crystal  space group  method  result  expt.
CaSn(BO₃)₂  R3̄  r2SCAN+rVV10  density 4.21 g/cm³; energy above competing phases -15 meV/atom; cohesive energy 6.22 eV/atom  density 4.2 g/cm³ (nordenskiöldine, dolomite type, natural mineral)
CaZnP₂O₇  P2₁  r2SCAN+rVV10  density 3.20 g/cm³; energy above competing phases 60 meV/atom; cohesive energy 5.40 eV/atom  -
clinopyroxene ZnSiO₃  -  r2SCAN meta-GGA  density 4.24 g/cm³; energy above competing phases 28 meV/atom; cohesive energy 5.40 eV/atom  ZnSiO3 (amorphous): density 3.86 g/cm³ (glass)
SmN  Fm3̄m  GGA-PBE  density 8.38 g/cm³; energy above competing phases -1455 meV/atom; states at Fermi level 0.02 per eV per atom  density 8.5 g/cm³ (cubic, theoretical density)
V₄Zn₅  I4/mmm  r2SCAN meta-GGA  density 7.13 g/cm³; cohesive energy 2.98 eV/atom; states at Fermi level 0.55 per eV per atom  -
brownmillerite-type Sr₂Co₂O₅  Ima2  r2SCAN+U  density 5.24 g/cm³; energy above competing phases 8 meV/atom; states at Fermi level 0.31 per eV per atom  -
Lu₃B₂C₃  Cmcm  r2SCAN meta-GGA  density 9.51 g/cm³; energy above competing phases 6 meV/atom; cohesive energy 6.67 eV/atom; states at Fermi level 0.21 per eV per atom  -
Li₂SrSnS₄  I4̄2m  r2SCAN meta-GGA  density 3.23 g/cm³; energy above competing phases -21 meV/atom; cohesive energy 3.93 eV/atom  density 3.296 g/cm³ (tetragonal, calculated from X-ray cell)
half-Heusler LaAuPb  -  GGA-PBE  density 10.11 g/cm³; cohesive energy 4.16 eV/atom; states at Fermi level 0.02 per eV per atom  -
LiFe(PO₄)(OH)  P1̄  r2SCAN+U  density 3.31 g/cm³; energy above competing phases -22 meV/atom  density 3.29 g/cm³ (tavorite, measured specific gravity)
YPtSi  P-6m2  r2SCAN meta-GGA  density 9.07 g/cm³; cohesive energy 6.08 eV/atom; states at Fermi level 0.53 per eV per atom  -
Sr₂ZnAs₂  Pmmn  r2SCAN meta-GGA  density 4.78 g/cm³; energy above competing phases -61 meV/atom; cohesive energy 3.31 eV/atom  -
CsHg₂AlF₆  Pmmm  r2SCAN meta-GGA  density 6.67 g/cm³; energy above competing phases 39 meV/atom; cohesive energy 3.74 eV/atom  -
CoBe₂  I4/mmm  r2SCAN meta-GGA  density 5.13 g/cm³; energy above competing phases 26 meV/atom; cohesive energy 4.30 eV/atom; states at Fermi level 0.28 per eV per atom  -
Zr₂Ta₅In  P4/mmm  r2SCAN meta-GGA  density 12.66 g/cm³; cohesive energy 6.77 eV/atom; states at Fermi level 1.11 per eV per atom  -
YRu2Si2  I4/mmm  GGA-PBE  density 6.89 g/cm³; cohesive energy 6.26 eV/atom; states at Fermi level 0.48 per eV per atom  -